Calculated properties

Task: estimate the DFT (r2SCAN) result for AgLuAu₂F₆ [P1̄].
Answer: cell volume V 195.5 Å³ and number of formula units Z 1

Task: estimate the rSCAN result for Cu2InScO4 [P-3m1].
Answer: unit cell volume 105.8 Å³ and number of atoms in the cell 8

Task: estimate the DFT (r2SCAN) result for LaMnFeSi₂ [I4̄m2].
Answer: cell volume V 176.9 Å³, number of formula units Z 2 and volume per atom 17.69 Å³

Task: estimate the DFT-LDA result for IrPtSi₂ [Pmn2₁].
Answer: unit cell volume (8 atoms) 113.7 Å³

Q: What does DFT (r2SCAN) give for Ti3NbSi2 [Fmm2]?
A: The cell volume (24 atoms) is 374.9 Å³ and the volume per atom is 15.62 Å³.

Q: What does SevenNet-0 (machine-learned potential) give for LaSnAlTiO₆ [F4̄3m]?
A: The volume of the conventional unit cell (40 atoms) is 465.6 Å³.

Task: estimate the Stillinger-Weber (force field) result for Cd2STe [P3m1].
Answer: volume of the unit cell 116.5 Å³ and number of formula units Z 1

Q: What does PET-OMAD-S (machine-learned potential) give for ScSi₂NbTe₈ [Cm]?
A: The cell volume is 646.9 Å³ and the number of atoms in the cell is 24.

Q: What does DFT (r2SCAN) give for Zr4CuRh [P4/mmm]?
A: The unit-cell volume (6 atoms) is 116.3 Å³ and the volume per atom is 19.39 Å³.

Task: estimate the DFT (r2SCAN) result for VO(AsO₄) [Pnma].
Answer: unit cell volume 362.6 Å³ and number of atoms in the cell 28

Q: What does DFT-LDA give for CaLa₂Te₃ [P3̄m1]?
A: The conventional cell volume is 188.2 Å³, the number of atoms in the cell is 6 and the volume per atom is 31.36 Å³.

Q: What does hybrid DFT (HSE06) give for Zr₂WNb₂C₅ [R3̄m]?
A: The volume of the conventional unit cell (hexagonal axes) is 690.0 Å³ and the number of formula units Z is 6.

Task: estimate the DFT (r2SCAN) result for Sc₆MnZn₅ [Immm].
Answer: unit cell volume (24 atoms) 448.8 Å³ and volume per atom 18.70 Å³

Task: estimate the r²SCAN+U result for Fe2V(PO4)3 [C2/c].
Answer: unit-cell volume (Z = 4) 853.9 Å³

Q: What does DFT (r2SCAN) give for Y₂Pt₃Al [Immm]?
A: The unit cell volume is 234.2 Å³ and the number of atoms in the cell is 12.

Q: What does DFT (r2SCAN) give for WNb [Cmmm]?
A: The unit cell volume is 67.04 Å³ and the number of atoms in the cell is 4.

Task: estimate the MACE-MPA-0+D3(BJ) (machine-learned potential) result for La₂Cl₃I₃ [Amm2].
Answer: volume of the unit cell 509.4 Å³ and number of formula units Z 2

Q: What does DFT (r2SCAN) give for YPd₈ [I4/mmm]?
A: The volume of the unit cell (Z = 2) is 286.7 Å³.

Q: What does PBEsol+D3(BJ) give for GeI₄ [I4̄2m]?
A: The conventional cell volume (Z = 2) is 372.5 Å³ and the volume per atom is 37.25 Å³.

Task: estimate the MACE-MPA-0 (machine-learned potential) result for AlIn₃PAsSb₂ [Cm].
Answer: conventional cell volume 480.9 Å³ and number of formula units Z 2

Q: What does PET-OMat-S (machine-learned potential) give for Ba₂LiAg₃In₄ [P4̄m2]?
A: The conventional cell volume is 279.5 Å³ and the number of formula units Z is 1.

Task: estimate the PET-OMat-S (machine-learned potential) result for pyrochlore Bi₂Sn₂O₇.
Answer: unit cell volume (Z = 8) 1238 Å³

Task: estimate the GFN1-xTB (tight binding) result for AlGaPAs [I2₁2₁2₁].
Answer: unit cell volume (32 atoms) 710.8 Å³ and volume per atom 22.21 Å³

Task: estimate the HSE06+D3(BJ) result for MgTaI4 [R-3m].
Answer: unit-cell volume (hexagonal axes) 515.7 Å³ and number of formula units Z 3

Q: What does r²SCAN+rVV10 give for CaIrPd [Imma]?
A: The cell volume (12 atoms) is 215.8 Å³ and the volume per atom is 17.99 Å³.

Task: estimate the rVV10 result for Sc₂Si₄O₁₁ [P1̄].
Answer: unit-cell volume (Z = 1) 249.8 Å³

Task: estimate the DFT (r2SCAN) result for Cu₂CdO₂ [P4₁2₁2].
Answer: unit cell volume (20 atoms) 267.6 Å³ and volume per atom 13.38 Å³

Task: estimate the DFT (r2SCAN) result for Si₃N₄ [P6̄].
Answer: cell volume 438.1 Å³, number of formula units Z 6 and volume per atom 10.43 Å³

Task: estimate the DFT (r2SCAN) result for Cu8As [I4/mmm].
Answer: unit cell volume 215.8 Å³ and number of formula units Z 2

Task: estimate the DFT (r2SCAN) result for HfPt₂Zn [Pmmn].
Answer: unit cell volume (Z = 2) 127.7 Å³

Task: estimate the SevenNet-0+D3(BJ) (machine-learned potential) result for Pb₂OFBr [Cmme].
Answer: unit cell volume (20 atoms) 435.2 Å³

Q: What does r²SCAN+rVV10 give for HfMo₂O₈ [Pmn2₁]?
A: The unit cell volume is 389.4 Å³ and the number of formula units Z is 2.